First-principles data

Compound & Symmetry & Theory & Lowest optical phonon at the zone centre (negative if imaginary) [cm⁻¹] \\
\hline
rhombohedral CsIF6 & No. 166 & SevenNet-0 (machine-learned potential) & -138.4 \\